Compound	Symmetry	Functional	Result
RbNa2MnF5	P4/mbm	PBE+U	cell volume V (Z = 2) 291.6 Å³; volume per atom 16.20 Å³
stishovite (silica)	-	SevenNet-0 (machine-learned potential)	cell volume V (6 atoms) 48.21 Å³
CuAs2O6	C2/m	r2SCAN+U	cell volume V (18 atoms) 178.6 Å³
Hf2V3Si	P6_3/mmc	r2SCAN	cell volume V (Z = 2) 197.0 Å³
NbPd2P2	P-3m1	r2SCAN+rVV10	cell volume V 78.14 Å³; number of atoms in the cell 5
3C-silicon carbide	-	PBEsol	cell volume V (Z = 4) 82.70 Å³; volume per atom 10.34 Å³
VTe2	P-3m1	rVV10	cell volume V (3 atoms) 79.77 Å³
MoFeNi6	P-6m2	r2SCAN	cell volume V 90.00 Å³; number of atoms in the cell 8